First-principles data

r2SCAN+rVV10 gives the 237Np Mössbauer spectrum of Rb3UNp2Se6 (space group C2/m) an isomer shift (IS) at the Np site relative to NpAl₂ of 25 mm/s.
r2SCAN gives Np-237 Mossbauer data on NpNi₂ (space group Fd3̄m, #227) an isomer shift (IS) at the Np site relative to NpAl₂ of -19 mm/s.
r2SCAN gives Np-237 Mossbauer data on Li₂BaNpF₈ (space group C2, #5) an isomer shift (IS) at the Np site relative to NpAl₂ of -6 mm/s.
r2SCAN gives Np-237 Mossbauer data on Rb₂FeNpO₆ (space group Fm3̄m, #225) an isomer shift (IS) at the Np site relative to NpAl₂ of -77 mm/s.